{"compound": "vertical tin monoxide/molybdenum ditelluride heterostructure of monolayers", "method": "r2SCAN+rVV10 with HSE06 band edges", "conduction band discontinuity ΔEc (positive if higher in SnO) [eV]": 1.52}
{"compound": "C2/m CuAl(001) on F-43m ZnTe(100), fit 2", "method": "r2SCAN+rVV10", "remark": "this method failed a lab check: work of separation", "W_sep [J/m²]": 1.17}